Pb4Bi3 in R-3
functional: r2SCAN+rVV10
conventional cell volume (hexagonal axes): 1331 Å³
number of formula units Z: 6

Rh2CuGe in Fm-3m
functional: DFT (LDA)
conventional cell volume (Z = 4): 201.9 Å³
volume per atom: 12.62 Å³